DFT results

compound & symmetry & theory & result \\
\hline
monoclinic C3H4Cl2CuN2S & P21/c & r2SCAN+rVV10 & nearest neighbours (C–H) 1.08 Å; nearest neighbours (C–N) 1.30 Å; nearest neighbours (C–S) 1.70 Å; nearest neighbours (Cu–N) 2.02 Å; nearest neighbours (Cu–Cl) 2.27 Å \\
orthorhombic Ti2HfO & Cmmm & r2SCAN meta-GGA & phonon energy below which half of the resistivity at 77 K lies 18 meV \\